{"formula": "AlAu3", "sg": "R-3m, #166", "xc": "DFT (PBEsol)", "unit cell volume (hexagonal axes, Z = 3) [Å³]": 200.6, "volume per atom [Å³]": 16.72}
{"formula": "KAsS2", "sg": "C2/c, #15", "xc": "r2SCAN+rVV10", "conventional cell volume (Z = 24) [Å³]": 2658, "volume per atom [Å³]": 27.69}
{"formula": "PbLi4Se2I2", "sg": "P4/mmm, #123", "xc": "PET-MAD-S 1.6 (machine-learned potential)", "volume of the unit cell [Å³]": 250.2, "number of formula units Z": 1}
{"formula": "PdHf2Si2", "sg": "Immm, #71", "xc": "DFT (r2SCAN)", "volume of the unit cell (10 atoms) [Å³]": 164.8}
{"formula": "GeSb2Se2Te2", "sg": "Imm2, #44", "xc": "DFT (PBE)", "cell volume (14 atoms) [Å³]": 435.2, "volume per atom [Å³]": 31.08}
{"formula": "perovskite strontium germanate", "xc": "PBE0", "unit-cell volume [Å³]": 54.70, "number of atoms in the cell": 5, "volume per atom [Å³]": 10.94}
{"formula": "VNbTa2O10", "sg": "Pm, #6", "xc": "DFT-LDA", "unit-cell volume (14 atoms) [Å³]": 160.4, "volume per atom [Å³]": 11.46}
{"formula": "L12 Cu3Pd", "xc": "MACE-MPA-0 (machine-learned potential)", "unit cell volume [Å³]": 51.67, "number of formula units Z": 1}
{"formula": "Sr2WCrO6", "sg": "P4/mmm", "xc": "SCAN", "cell volume (10 atoms) [Å³]": 121.2}
{"formula": "V4LiO5", "sg": "P-1, #2", "xc": "DFT (r2SCAN)", "cell volume (20 atoms) [Å³]": 186.8}
{"formula": "Pt5Mo", "sg": "Cmmm, #65", "xc": "DFT (r2SCAN)", "volume of the unit cell (Z = 2) [Å³]": 183.2, "volume per atom [Å³]": 15.27}
{"formula": "Cu2SnS3", "sg": "Cc", "xc": "PET-OMat-S (machine-learned potential)", "unit cell volume (24 atoms) [Å³]": 490.7}
{"formula": "Ni2RuIrSi4", "sg": "Pm, #6", "xc": "DFT (PBEsol)", "unit cell volume (Z = 1) [Å³]": 102.2}
{"formula": "GaInCu2O4", "sg": "P-3m1, #164", "xc": "DFT (PBEsol)", "unit cell volume [Å³]": 98.86, "number of formula units Z": 1}
{"formula": "ZrLa2CaO6", "sg": "R3, #146", "xc": "DFT (r2SCAN)", "volume of the conventional unit cell (hexagonal axes, Z = 3) [Å³]": 449.8}
{"formula": "InAsS4", "sg": "I-4, #82", "xc": "HSE06+D3", "unit cell volume [Å³]": 291.2, "number of formula units Z": 2}
{"formula": "B4N3P", "sg": "Cm, #8", "xc": "PET-OMat-S (machine-learned potential)", "unit cell volume (16 atoms) [Å³]": 116.8}
{"formula": "ThCr2Si2-type Co2LaP2", "sg": "I4/mmm, #139", "xc": "DFT-LDA", "remark": "doubtful", "volume of the conventional unit cell (10 atoms) [Å³]": 150.5, "volume per atom [Å³]": 15.05}
{"formula": "PtNiTe3", "sg": "R-3m, #166", "xc": "r2SCAN+rVV10", "volume of the unit cell (hexagonal axes) [Å³]": 688.2, "number of formula units Z": 6}
{"formula": "CoMgO2", "sg": "R-3m, #166", "xc": "rigid-ion Morse (force field)", "conventional cell volume (hexagonal axes, Z = 3) [Å³]": 114.5}
{"formula": "KBi3O5", "sg": "Pc", "xc": "DFT (r2SCAN)", "volume of the conventional unit cell [Å³]": 335.7, "number of atoms in the cell": 18}
{"formula": "Zn2Cd2STe3", "sg": "Pmm2, #25", "xc": "DFT-LDA", "unit-cell volume [Å³]": 223.1, "number of formula units Z": 1}
{"formula": "Sn2Hf2S5Se3", "sg": "Pm, #6", "xc": "HSE06+D3", "conventional cell volume [Å³]": 294.4, "number of atoms in the cell": 12}
{"formula": "LiCd9", "sg": "Pmmm, #47", "xc": "optPBE-vdW", "remark": "doubtful: it relaxed to a cell whose proportions differ from the given one's by over 8%", "conventional cell volume (10 atoms) [Å³]": 228.0}